| compound | space group | method | result |
|---|---|---|---|
| NiCuZnAl | P4mm, tetragonal | r²SCAN | E_hull 59 meV/atom; cohesion energy 3.74 eV per atom; DOS at the Fermi level 0.32 per eV per atom; Sommerfeld constant without mass enhancement 3.04 mJ/(mol K²); crystallographic density D_x 7.33 g/cm^3 |
| Y4FeGa | P-1, triclinic | r²SCAN | E_hull 110 meV/atom; cohesion energy 4.16 eV per atom; DOS at the Fermi level 0.67 per eV per atom; Sommerfeld constant without mass enhancement 9.54 mJ/(mol K²); crystallographic density D_x 5.06 g/cm^3 |
| TaCrFe4 | P-3m1 | r²SCAN | E_hull 124 meV/atom; cohesion energy 4.94 eV per atom; DOS at the Fermi level 0.81 per eV per atom; Sommerfeld constant without mass enhancement 11.52 mJ/(mol K²); crystallographic density D_x 9.57 g/cm^3; ΔE_f with SOC 0.078 eV per atom |
| Hf2ZrNiPt2Al3 | Amm2, orthorhombic | r²SCAN | E_hull 3 meV/atom; cohesion energy 6.00 eV per atom; DOS at the Fermi level 0.21 per eV per atom; Sommerfeld constant without mass enhancement 4.50 mJ/(mol K²); crystallographic density D_x 10.69 g/cm^3; ΔE_f with SOC -0.978 eV per atom |
| CrPt6Cu | P4/mmm, tetragonal | r²SCAN | E_hull 0.0 meV/atom; cohesion energy 5.43 eV per atom; DOS at the Fermi level 1.08 per eV per atom; Sommerfeld constant without mass enhancement 20.48 mJ/(mol K²); crystallographic density D_x 18.3 g/cm^3; ΔE_f with SOC -0.228 eV per atom |
| UFeGa | P-62m, hexagonal | r²SCAN | E_hull 132 meV/atom; cohesion energy 4.46 eV per atom; DOS at the Fermi level 1.17 per eV per atom; Sommerfeld constant without mass enhancement 8.31 mJ/(mol K²); crystallographic density D_x 11.7 g/cm^3; ΔE_f with SOC -0.160 eV per atom |
| Hf3Zr3CuSb2 | P-62m, hexagonal | r²SCAN | E_hull 96 meV/atom; cohesion energy 5.49 eV per atom; DOS at the Fermi level 0.83 per eV per atom; Sommerfeld constant without mass enhancement 17.55 mJ/(mol K²); crystallographic density D_x 9.71 g/cm^3; ΔE_f with SOC -0.471 eV per atom |
| La2Pd6SbP | Pmmn, orthorhombic | r²SCAN | E_hull 68 meV/atom; cohesion energy 4.71 eV per atom; DOS at the Fermi level 0.38 per eV per atom; Sommerfeld constant without mass enhancement 8.9 mJ/(mol K²); crystallographic density D_x 8.58 g/cm^3; ΔE_f with SOC -0.864 eV per atom |
| CsTl2WBr8 | P2/m, monoclinic | r²SCAN+U+rVV10 | E_hull 103 meV/atom; DOS at the Fermi level 0.10 per eV per atom; Sommerfeld constant without mass enhancement 2.9 mJ/(mol K²); crystallographic density D_x 5.58 g/cm^3; N(E_F) with SOC 0.11 per eV per atom |
| LaCo2Cu | R3m, rhombohedral | r²SCAN | E_hull 70 meV/atom; cohesion energy 4.34 eV per atom; DOS at the Fermi level 0.67 per eV per atom; Sommerfeld constant without mass enhancement 6.36 mJ/(mol K²); crystallographic density D_x 7.36 g/cm^3 |
| TiNiRuAl | F-43m, cubic | r²SCAN | E_hull 33 meV/atom; cohesion energy 5.53 eV per atom; DOS at the Fermi level 0.50 per eV per atom; Sommerfeld constant without mass enhancement 4.76 mJ/(mol K²); crystallographic density D_x 7.34 g/cm^3 |
| Ni14ZnAl | Amm2 | r²SCAN | E_hull 54 meV/atom; cohesion energy 4.47 eV per atom; DOS at the Fermi level 1.01 per eV per atom; Sommerfeld constant without mass enhancement 38.2 mJ/(mol K²); crystallographic density D_x 8.80 g/cm^3 |
| Sr2MgGa4Al3 | P-4m2, tetragonal | r²SCAN | E_hull 23 meV/atom; cohesion energy 3.16 eV per atom; DOS at the Fermi level 0.22 per eV per atom; Sommerfeld constant without mass enhancement 5.3 mJ/(mol K²); crystallographic density D_x 4.26 g/cm^3 |
| Y3CoGa5 | P-62m, hexagonal | r²SCAN | E_hull 26 meV/atom; cohesion energy 4.14 eV per atom; DOS at the Fermi level 0.33 per eV per atom; Sommerfeld constant without mass enhancement 7.11 mJ/(mol K²); crystallographic density D_x 6.51 g/cm^3 |
| AgAu4ZnAl2 | R-3m | r²SCAN | E_hull 50 meV/atom; cohesion energy 3.39 eV per atom; DOS at the Fermi level 0.22 per eV per atom; Sommerfeld constant without mass enhancement 4.24 mJ/(mol K²); crystallographic density D_x 12.96 g/cm^3; ΔE_f with SOC -0.253 eV per atom |
| Pd2Au7 | P-31m, trigonal | r²SCAN | E_hull 21 meV/atom; cohesion energy 3.64 eV per atom; DOS at the Fermi level 0.31 per eV per atom; Sommerfeld constant without mass enhancement 6.57 mJ/(mol K²); crystallographic density D_x 17.37 g/cm^3; ΔE_f with SOC -0.069 eV per atom |
| Sr2Pd2Zn | C2/c, monoclinic | r²SCAN | E_hull 0.0 meV/atom; cohesion energy 3.26 eV per atom; DOS at the Fermi level 0.45 per eV per atom; Sommerfeld constant without mass enhancement 5.30 mJ/(mol K²); crystallographic density D_x 6.28 g/cm^3 |
| Sc5S2 | C2/c, monoclinic | r²SCAN | E_hull 95 meV/atom; cohesion energy 4.84 eV per atom; DOS at the Fermi level 0.83 per eV per atom; Sommerfeld constant without mass enhancement 13.72 mJ/(mol K²); crystallographic density D_x 3.38 g/cm^3 |
| Ba2AgAu3Al4 | P-4m2, tetragonal | r²SCAN | E_hull 51 meV/atom; cohesion energy 3.71 eV per atom; DOS at the Fermi level 0.58 per eV per atom; Sommerfeld constant without mass enhancement 13.7 mJ/(mol K²); crystallographic density D_x 7.87 g/cm^3; ΔE_f with SOC -0.570 eV per atom |
| La4PdSe3 | P2/c, monoclinic | r²SCAN+rVV10 | E_hull 45 meV/atom; cohesion energy 5.55 eV per atom; DOS at the Fermi level 0.52 per eV per atom; Sommerfeld constant without mass enhancement 9.84 mJ/(mol K²); crystallographic density D_x 6.61 g/cm^3 |
| Y4Cu3Sb8 | I-42m, tetragonal | r²SCAN | E_hull 5 meV/atom; cohesion energy 3.98 eV per atom; DOS at the Fermi level 0.28 per eV per atom; Sommerfeld constant without mass enhancement 9.8 mJ/(mol K²); crystallographic density D_x 7.01 g/cm^3; ΔE_f with SOC -0.744 eV per atom |
| V4C3 | R-3m, rhombohedral | r²SCAN | E_hull 60 meV/atom; cohesion energy 6.51 eV per atom; DOS at the Fermi level 0.42 per eV per atom; Sommerfeld constant without mass enhancement 7.00 mJ/(mol K²); crystallographic density D_x 5.86 g/cm^3 |
| CaPdZn | P-62m, hexagonal | r²SCAN | E_hull 36 meV/atom; cohesion energy 3.16 eV per atom; DOS at the Fermi level 0.34 per eV per atom; Sommerfeld constant without mass enhancement 2.37 mJ/(mol K²); crystallographic density D_x 5.92 g/cm^3 |
| Ni2ZnSi2 | P-3m1, trigonal | r²SCAN | E_hull 17 meV/atom; cohesion energy 4.40 eV per atom; DOS at the Fermi level 0.22 per eV per atom; Sommerfeld constant without mass enhancement 2.65 mJ/(mol K²); crystallographic density D_x 6.37 g/cm^3 |